DFT results

Q: What does r²SCAN give for Na2ClF6 (No. 14)?
A: The distance to the convex hull is 100 meV per atom, the E_coh is 2.57 eV atom⁻¹ and the density is 2.62 g cm⁻³.

Task: estimate the r²SCAN result for IrF4 (P212121).
Answer: distance to the convex hull 19 meV per atom, E_coh 3.69 eV atom⁻¹, density 7.10 g cm⁻³, formation energy with SOC -1.596 eV atom⁻¹ and cohesive energy including spin-orbit coupling 3.58 eV atom⁻¹

Q: What does r²SCAN give for YP5O14 (No. 1)?
A: The distance to the convex hull is 13 meV per atom, the E_coh is 5.57 eV atom⁻¹ and the density is 3.05 g cm⁻³.

Q: What does r2SCAN+rVV10 give for Mo2TeS3 (No. 156)?
A: The distance to the convex hull is 55 meV per atom, the E_coh is 4.72 eV atom⁻¹, the density is 5.84 g cm⁻³ and the formation energy with SOC is -0.761 eV atom⁻¹.

Task: estimate the r2SCAN+rVV10 result for Tl3AcSc2Te6 (thallium actinium scandium telluride) (No. 12).
Answer: distance to the convex hull 34 meV per atom, E_coh 4.00 eV atom⁻¹, density 6.91 g cm⁻³ and formation energy with SOC -1.098 eV atom⁻¹

Q: What does r²SCAN give for CsB3O3F2(OH)2 (P21/c)?
A: The distance to the convex hull is 0.0 meV per atom, the E_coh is 5.47 eV atom⁻¹ and the density is 2.80 g cm⁻³.

Q: What does r2SCAN+rVV10 give for LuPS4 (No. 14)?
A: The distance to the convex hull is 0.0 meV per atom, the E_coh is 4.58 eV atom⁻¹ and the density is 4.04 g cm⁻³.

Task: estimate the r²SCAN result for LiAgNpO5 (lithium silver neptunium oxide) (No. 15).
Answer: distance to the convex hull 88 meV per atom, E_coh 4.79 eV atom⁻¹, density 6.49 g cm⁻³ and formation energy with SOC -1.964 eV atom⁻¹